crystal; symmetry; theory; result
SbAs2; C2/m; HSE06; computed monolayer bandgap Eg 1.14 eV
CrHfSe4; C2/m; r2SCAN+rVV10; computed monolayer bandgap Eg 0.00 eV
MoCuTeO6; P2_12_12; HSE06; computed monolayer bandgap Eg 3.64 eV
SiAs2Te4; R-3m; HSE06; computed monolayer bandgap Eg 0.40 eV
MgSnF4; C2; HSE06; computed monolayer bandgap Eg 6.05 eV
strontium tin iodide SrSn3I8; R-3m; r2SCAN+rVV10; "computed monolayer bandgap Eg 2.53 eV; computed minimum vertical band gap of the free-standing layer 2.95 eV; computed monolayer bandgap with SOC 2.38 eV"
C8H5KO4; Pca21; HSE06; computed monolayer bandgap Eg 4.82 eV
NiTa2Se4S2; C2/m; r2SCAN+rVV10; computed monolayer bandgap Eg 0.00 eV